Calculated properties

formula  space group  method  unit cell volume [Å³]  number of formula units Z
NiPt5Cu  Amm2, no. 38  r²SCAN  398.4  4